r²SCAN gives a random substitutional alloy of YGdO3 (Ia-3, cubic) an average sphere-integrated spin moment magnitude per Gd atom of 6.85 μB.